Simulation summary

Q: What does HSE06+SOC give for p-type conduction in orthorhombic GePO₄F (Pnma)?
A: The maximum S²σ/τ at 300 K is 17 ×10¹⁰ W/(m K² s), the maximum S²σ/τ at 600 K is 25 ×10¹⁰ W/(m K² s) and the maximum S²σ/τ at 900 K is 27 ×10¹⁰ W/(m K² s).

Task: estimate the r2SCAN+SOC result for CB electrons in alpha′-Ga₂S₃ (Cc).
Answer: maximum S²σ/τ at 300 K 8.0 ×10¹⁰ W/(m K² s), maximum S²σ/τ at 600 K 24 ×10¹⁰ W/(m K² s) and maximum S²σ/τ at 900 K 42 ×10¹⁰ W/(m K² s)

Task: estimate the r2SCAN+SOC result for p-type conduction in trigonal Zn₂GeF₆ (P3̄1m).
Answer: maximum S²σ/τ at 300 K 8.8 ×10¹⁰ W/(m K² s), maximum S²σ/τ at 600 K 26 ×10¹⁰ W/(m K² s) and maximum S²σ/τ at 900 K 42 ×10¹⁰ W/(m K² s)

Task: estimate the r2SCAN+SOC result for CB electrons in tetragonal Bi₂SmO₄Cl (P4/mmm).
Answer: maximum S²σ/τ at 300 K 2.5 ×10¹⁰ W/(m K² s), maximum S²σ/τ at 600 K 6.8 ×10¹⁰ W/(m K² s) and maximum S²σ/τ at 900 K 12 ×10¹⁰ W/(m K² s)